Simulation summary

CaSrHfTiO6 (Pmm2)
functional: PBEsol
unit cell volume: 129.0 Å³
number of atoms in the cell: 10

SO2 (I41/amd)
functional: LDA
conventional cell volume: 126.4 Å³
number of atoms in the cell: 12